Computed values

According to DFT (r2SCAN), NaP (P21/c) has a conventional cell volume of 330.9 Å³, a number of formula units Z of 8 and a volume per atom of 20.68 Å³.
According to r2SCAN+U, KCoF5 (P4/m) has a cell volume of 102.4 Å³ and a number of formula units Z of 1.
According to PET-MAD-S 1.6+D3(BJ) (machine-learned potential), β-cristobalite-type germanium oxide (I-42d, tetragonal) has a unit-cell volume (Z = 4) of 187.1 Å³.
At the PET-OMat-S (machine-learned potential) level, Pb2GeTe4 (P21/m, monoclinic) shows a conventional cell volume of 487.1 Å³, a number of atoms in the cell of 14 and a volume per atom of 34.79 Å³.
According to DFT (r2SCAN), YNiIn (P-62m) has a unit-cell volume (9 atoms) of 180.1 Å³.
At the DFT (r2SCAN) level, platinum boride (Pt5B2) (C2/c, monoclinic) shows a volume of the conventional unit cell (Z = 4) of 376.0 Å³.
According to HISS, the W-Ir-Cu compound WIr2Cu (I4/mmm, tetragonal) has a unit cell volume of 109.8 Å³, a number of formula units Z of 2 and a volume per atom of 13.73 Å³.
According to hybrid DFT (HSE06), rubidium potassium sodium fluoride (Rb2KNa3F6) (C2, monoclinic) has a volume of the conventional unit cell of 428.3 Å³, a number of atoms in the cell of 24 and a volume per atom of 17.84 Å³.
According to DFT (r2SCAN), Ca2Pd4AgAs3 (P-4m2) has a cell volume V of 191.7 Å³ and a number of atoms in the cell of 10.
According to WC, BaPtO3 (P63/mmc) has a cell volume (10 atoms) of 151.5 Å³ and a volume per atom of 15.15 Å³.
At the PBE+U level, NaCoMnF6 (P42nm) shows a unit cell volume of 229.3 Å³, a number of atoms in the cell of 18 and a volume per atom of 12.74 Å³.
According to rigid-ion Morse (force field), ZnO (zinc monoxide) (P3m1, trigonal) has a unit cell volume of 116.5 Å³ and a number of formula units Z of 5.
At the rev-vdW-DF2 level, PbZrO3 (lead zirconium oxide) (Amm2, orthorhombic) shows a unit cell volume (10 atoms) of 146.5 Å³.
According to vdW-DF2, HfSn2Se6 (C2/m) has a cell volume of 530.1 Å³, a number of atoms in the cell of 18 and a volume per atom of 29.45 Å³.
According to hybrid DFT (HSE06), MgB2C2 (Pnnm, orthorhombic) has a cell volume V (Z = 2) of 91.80 Å³ and a volume per atom of 9.180 Å³.
According to PBE+U, Fe2NiV6O18 (P-1) has a cell volume (Z = 1) of 319.1 Å³.